{"formula": "magnesium neptunium chloride MgNpCl₆", "sg": "R3̄, rhombohedral", "xc": "r2SCAN+rVV10", "Np atomic magnetic moment μ(Np) [Bohr magnetons]": 2.87}
{"formula": "Y(SeO₃)F", "sg": "P2₁/m, monoclinic", "case": "native F interstitial", "xc": "r2SCAN with HSE06 band edges", "acceptor level (0/-) above E_v [eV]": 1.27, "acceptor level (0/-) below E_c [eV]": 4.23}
{"formula": "BeSiS₃", "sg": "C222₁, orthorhombic", "xc": "r2SCAN+rVV10", "ρ [g/cm³]": 2.46, "E_compound − E_competing phases [meV per atom]": 37, "E_coh [eV/atom]": 4.49}
{"formula": "La2Cu4ZnGe3", "sg": "P-4m2", "xc": "r2SCAN", "remark": "metallic, and in good metals electrons carry most of the heat", "Pugh's ratio B/G": 1.87, "longitudinal speed of sound [km/s]": 4.78, "shear sound velocity [km/s]": 2.67, "mean sound velocity v_m [km/s]": 2.97, "Debye temp. [K]": 338, "minimal lattice thermal conductivity (k_min) [W/m·K]": 0.82}
{"formula": "potassium lithium plutonium chloride K₂LiPuCl₆", "sg": "P2₁/c, monoclinic", "xc": "r2SCAN+U", "magnetization [T]": 0.21}
{"formula": "X1-La₂SiO₅", "xc": "Boltzmann equation in r2SCAN", "relative coherence contribution to the lattice thermal conductivity at 600 K (BTE, r2SCAN) [%]": 34.15, "ratio of κ_L in the most conductive direction to that in the least conductive at 600 K (Boltzmann transport, r²SCAN)": 1.28, "smallest eigenvalue of the κ_L tensor at 600 K (r2SCAN-BTE) [W/m·K]": 1.67, "average frequency-normalised phonon linewidth at 600 K (Boltzmann transport, r2SCAN) [%]": 5.37, "mean phonon thermal conductivity at 600 K calculated with the r2SCAN functional [W/m·K]": 1.87}
{"formula": "Cd3Sn2SeTe4", "sg": "I4mm", "case": "on the lattice of Pb3Sn2SeTe4", "xc": "optB88-vdW", "remark": "doubtful: a control may not isolate what it is meant to, or may not be quite as described", "N(E) within ~0.2 eV of E_F [states/eV per atom]": 0.271}
{"formula": "CsNO₃", "sg": "P3₁, trigonal", "xc": "HSE06", "theoretical smallest direct gap [eV]": 5.49, "theoretical SOC-corrected band gap [eV]": 5.49}